DFT results

Q: What does DFT-r2SCAN give for tetragonal palladium oxide?
A: The worst-axis ρ0λ is 88.4 ×10⁻¹⁶ Ω m².

Q: What does DFT-r2SCAN give for orthorhombic Rh5Zn3 [Cmmm, No. 65]?
A: The Rh 4d contribution to N(EF) in states per eV per Rh atom is 1.22 and the Zn 3d contribution to N(EF) in states per eV per Zn atom is 0.019.